First-principles data

Compound; Symmetry; Case; Functional; Remark; Result; measured
purple plague (AuAl2); Fm-3m, #225; +1.6% (110) biaxial strain, out-of-plane dimension fixed; PET-OMat-S (machine-learned potential); without LO-TO splitting; maximum zone-center phonon frequency (no LO-TO splitting) 222 1/cm; -
HfNbGe2 (hafnium niobium germanide); P4/mmm, #123; -; r²SCAN; -; intrinsic resistivity at 300 K 58.0 micro-ohm cm; -
K2MoO4 (potassium molybdenum oxide); C2/m, #12; -; r²SCAN; -; "calculated density 3.13 g/cc; decomposition energy (negative if stable) -135 meV/atom; cohesive energy per atom 4.95 eV/atom"; density = 3.105 g/cm³ (monoclinic, X-ray powder diffraction)
Ba3HBr5; Amm2, #38; -; r2SCAN, of the electrons alone, at long wavelengths; -; "birefringence magnitude 0.028; index of refraction (n) 1.900"; -